## BaGaAlSe4 in P4/nbm, holes
r2SCAN+SOC results
maximum power factor divided by relaxation time at room temperature: 9.2 ×10¹⁰ W/(m K² s)
maximum power factor divided by relaxation time at 600 K: 21 ×10¹⁰ W/(m K² s)
maximum power factor divided by relaxation time at 900 K: 26 ×10¹⁰ W/(m K² s)

## Rb4SnO4 in P-1, holes
r2SCAN+SOC results
remark: The holes are so heavy that they may hop rather than move in bands, which the calculation assumes
maximum power factor divided by relaxation time at room temperature: 5.2 ×10¹⁰ W/(m K² s)
maximum power factor divided by relaxation time at 600 K: 4.9 ×10¹⁰ W/(m K² s)

## perovskite strontium tantalum oxynitride, holes
HSE06+SOC results
maximum power factor divided by relaxation time at room temperature with a Seebeck coefficient magnitude of at least 100 μV/K: 10 ×10¹⁰ W/(m K² s)
maximum power factor divided by relaxation time at 600 K with a Seebeck coefficient magnitude of at least 100 μV/K: 46 ×10¹⁰ W/(m K² s)

## TlSb4F13 in I-4, conduction electrons
r2SCAN+SOC results
maximum power factor divided by relaxation time at room temperature with a Seebeck coefficient magnitude of at least 100 μV/K: 6.1 ×10¹⁰ W/(m K² s)

## La2SiO4(CO3) in P-1, holes
HSE06+SOC results
maximum power factor divided by relaxation time at room temperature: 7.1 ×10¹⁰ W/(m K² s)
maximum power factor divided by relaxation time at 600 K: 11 ×10¹⁰ W/(m K² s)
maximum power factor divided by relaxation time at 900 K: 12 ×10¹⁰ W/(m K² s)

## Cs3(NH3)4F3 in I-43d, conduction electrons
r2SCAN+SOC results
maximum power factor divided by relaxation time at room temperature: 2.8 ×10¹⁰ W/(m K² s)
maximum power factor divided by relaxation time at 600 K: 7.6 ×10¹⁰ W/(m K² s)
maximum power factor divided by relaxation time at 900 K: 14 ×10¹⁰ W/(m K² s)

## Ag2MgGeO4 in I-4, holes
r2SCAN+SOC results
remark: The undoped crystal's own electrons and holes change the coefficient by 10 μV/K or more up to 10¹⁸ per cm³ at 600 K and up to 10²⁰ at 900 K, and the second set's often at heavier doping and lower temperature too. Those values, of which some even have their sign reversed, hang on the gap, and on giving electrons and holes the same relaxation time. r2SCAN usually makes a gap too narrow. HSE06 gives these bands a gap of 1.93 eV
maximum power factor divided by relaxation time at room temperature: 23 ×10¹⁰ W/(m K² s)
maximum power factor divided by relaxation time at 600 K: 27 ×10¹⁰ W/(m K² s)
maximum power factor divided by relaxation time at 900 K: 24 ×10¹⁰ W/(m K² s)

## BT2 (BaTi2O5) in Pnma, holes
r2SCAN+SOC results
remark: The holes are so heavy that they may hop rather than move in bands, which the calculation assumes
maximum power factor divided by relaxation time at room temperature: 15 ×10¹⁰ W/(m K² s)
maximum power factor divided by relaxation time at 600 K: 20 ×10¹⁰ W/(m K² s)
maximum power factor divided by relaxation time at 900 K: 22 ×10¹⁰ W/(m K² s)

## Zn3GaRhO6 in R3m, holes
r2SCAN+SOC results
remark: The undoped crystal's own electrons and holes change the coefficient by 10 μV/K or more up to 10¹⁸ per cm³ at 600 K and up to 10¹⁹ at 900 K, and the second set's often at heavier doping and lower temperature too. Those values, of which some even have their sign reversed, hang on the gap, and on giving electrons and holes the same relaxation time. r2SCAN usually makes a gap too narrow. HSE06 gives these bands a gap of 2.30 eV; The holes are so heavy that they may hop rather than move in bands, which the calculation assumes
maximum power factor divided by relaxation time at room temperature: 7.2 ×10¹⁰ W/(m K² s)
maximum power factor divided by relaxation time at 600 K: 13 ×10¹⁰ W/(m K² s)
maximum power factor divided by relaxation time at 900 K: 18 ×10¹⁰ W/(m K² s)

## Si3C in P-4m2, holes
r2SCAN+SOC results
remark: The undoped crystal's own electrons and holes change the coefficient by 10 μV/K or more up to 10²⁰ per cm³ at 300 K, up to 10²¹ at 600 K and up to 10²¹ at 900 K, and the second set's often at heavier doping and lower temperature too. Those values hang on the overlap, and on giving electrons and holes the same relaxation time. r2SCAN can close a real gap. HSE06 gives these bands no gap
maximum power factor divided by relaxation time at room temperature: 25 ×10¹⁰ W/(m K² s)
maximum power factor divided by relaxation time at 600 K: 70 ×10¹⁰ W/(m K² s)
maximum power factor divided by relaxation time at 900 K: 100 ×10¹⁰ W/(m K² s)

## AgZnPS4 in I-4, holes
r2SCAN+SOC results
maximum power factor divided by relaxation time at room temperature: 15 ×10¹⁰ W/(m K² s)
maximum power factor divided by relaxation time at 600 K: 37 ×10¹⁰ W/(m K² s)
maximum power factor divided by relaxation time at 900 K: 46 ×10¹⁰ W/(m K² s)

## ZrGe2O6 in C2/c, holes
HSE06+SOC results
maximum power factor divided by relaxation time at room temperature: 11 ×10¹⁰ W/(m K² s)
maximum power factor divided by relaxation time at 600 K: 16 ×10¹⁰ W/(m K² s)
maximum power factor divided by relaxation time at 900 K: 18 ×10¹⁰ W/(m K² s)

## MgPTe3 in C2/m, holes
r2SCAN+SOC results
remark: The undoped crystal's own electrons and holes change the coefficient by 10 μV/K or more up to 10¹⁸ per cm³ at 900 K, and the second set's often at heavier doping and lower temperature too. Those values hang on the gap, and on giving electrons and holes the same relaxation time. r2SCAN usually makes a gap too narrow. HSE06 gives these bands a gap of 1.44 eV
maximum power factor divided by relaxation time at room temperature: 11 ×10¹⁰ W/(m K² s)
maximum power factor divided by relaxation time at 600 K: 24 ×10¹⁰ W/(m K² s)
maximum power factor divided by relaxation time at 900 K: 30 ×10¹⁰ W/(m K² s)

## BaAl2GeS6 in P1, conduction electrons
HSE06+SOC results
maximum power factor divided by relaxation time at room temperature: 18 ×10¹⁰ W/(m K² s)
maximum power factor divided by relaxation time at 600 K: 31 ×10¹⁰ W/(m K² s)
maximum power factor divided by relaxation time at 900 K: 39 ×10¹⁰ W/(m K² s)

## La3SnO6 in Cmc21, conduction electrons
HSE06+SOC results
maximum power factor divided by relaxation time at 600 K: 0.17 ×10¹⁰ W/(m K² s)
maximum power factor divided by relaxation time at 900 K: 0.0081 ×10¹⁰ W/(m K² s)

## LuSBr in Pmmn, electrons
HSE06+SOC results
maximum power factor divided by relaxation time at room temperature: 16 ×10¹⁰ W/(m K² s)
maximum power factor divided by relaxation time at 600 K: 48 ×10¹⁰ W/(m K² s)
maximum power factor divided by relaxation time at 900 K: 76 ×10¹⁰ W/(m K² s)